DFT results

With r²SCAN, we obtain for BaCo10As6 (Pnma) a largest sphere-integrated spin magnetic moment of 1.65 μB, an average spin splitting within 1 eV below the valence band maximum of 0.009 eV, an average spin splitting in the lowest 1 eV of unoccupied states of 0.010 eV and an E(best non-AM order) − E(best AM order) of 3.4 meV per magnetic atom.
With r²SCAN+U, we obtain for CuGeTeO6 (C2/c) a largest sphere-integrated spin magnetic moment of 0.77 μB, an average spin splitting within 1 eV below the valence band maximum of 0.034 eV, an average spin splitting in the lowest 1 eV of unoccupied states of 0.070 eV and an E(best non-AM order) − E(best AM order) of -0.1 meV per magnetic atom.
With r²SCAN+rVV10, we obtain for MnMgTe₂ (R3m, no. 160) a largest sphere-integrated spin magnetic moment of 4.38 μB.
Calculations on ZnY₅ (P4/mmm, no. 123) with r²SCAN yield a largest sphere-integrated spin magnetic moment of 0.59 μB.
With r²SCAN, we obtain for K2Na3OsO6 (C2/m) a largest sphere-integrated spin magnetic moment of 0.40 μB.
Calculations on double perovskite TaFeCa₂O₆ with r²SCAN+U yield a largest sphere-integrated spin magnetic moment of 4.03 μB and an E(best non-AM order) − E(best AM order) of -12 meV per magnetic atom.
Calculations on VBiS₂ (P1̄, no. 2) with r²SCAN yield a largest sphere-integrated spin magnetic moment of 1.62 μB.
Calculations on CrBaAsO₆ (P312, no. 149) with r²SCAN+U yield a largest sphere-integrated spin magnetic moment of 1.01 μB.
Calculations on In₄HfSc₅ (P4/mmm, no. 123) with r²SCAN yield a largest sphere-integrated spin magnetic moment of 0.39 μB.
Calculations on maricite NiNaPO₄ with r²SCAN+U yield a largest sphere-integrated spin magnetic moment of 1.72 μB, an average spin splitting within 1 eV below the valence band maximum of 0.018 eV, an average spin splitting in the lowest 1 eV of unoccupied states of 0.003 eV and an E(best non-AM order) − E(best AM order) of 1.2 meV per magnetic atom.
Calculations on CoLa₂BaO₅ (Immm, no. 71) with r²SCAN+U yield a largest sphere-integrated spin magnetic moment of 2.49 μB.
With r²SCAN, we obtain for Zn₅Ni₆Fe (Cmmm, no. 65) a largest sphere-integrated spin magnetic moment of 3.15 μB.
Calculations on GaCoSr₂O₅ (Cmc2₁, no. 36) with r²SCAN+U yield a largest sphere-integrated spin magnetic moment of 2.80 μB and an E(best non-AM order) − E(best AM order) of -0.9 meV per magnetic atom.
Calculations on AlCuCa₂O₅ (Ima2, no. 46) with r²SCAN yield a largest sphere-integrated spin magnetic moment of 0.77 μB, an average spin splitting within 1 eV below the valence band maximum of 0.022 eV, an average spin splitting in the lowest 1 eV of unoccupied states of 0.016 eV and an E(best non-AM order) − E(best AM order) of 2.6 meV per magnetic atom.
With r²SCAN+rVV10, we obtain for MnYBa₂S₅ (Cmc2₁, no. 36) a largest sphere-integrated spin magnetic moment of 3.46 μB and an E(best non-AM order) − E(best AM order) of -14 meV per magnetic atom.
With r²SCAN, we obtain for Mn5Pd6Sb (P2/m) a largest sphere-integrated spin magnetic moment of 4.16 μB.
With r²SCAN, we obtain for Ni₂Ce₃Si₈ (Cmmm, no. 65) a largest sphere-integrated spin magnetic moment of 0.86 μB.
With r²SCAN+rVV10, we obtain for PuY₂Rb₂S₆ (C2/m, no. 12) a largest sphere-integrated spin magnetic moment of 3.99 μB.
With r²SCAN, we obtain for ZrCrCuS₄ (P2/m, no. 10) a largest sphere-integrated spin magnetic moment of 2.74 μB.
With r²SCAN, we obtain for Ca₄GdO₁₀B₃ (Cm, no. 8) a largest sphere-integrated spin magnetic moment of 6.84 μB.
With r²SCAN, we obtain for Ti3V3Sb2 (R32) a largest sphere-integrated spin magnetic moment of 1.13 μB.
Calculations on Al₄FeCa (Pmma, no. 51) with r²SCAN yield a largest sphere-integrated spin magnetic moment of 1.57 μB.
With r²SCAN, we obtain for YFeC (P42/mmc) a largest sphere-integrated spin magnetic moment of 2.02 μB and an E(best non-AM order) − E(best AM order) of -161 meV per magnetic atom.
Calculations on CdCuTl₂F₆ (I4/mmm, no. 139) with r²SCAN+U yield a largest sphere-integrated spin magnetic moment of 0.81 μB.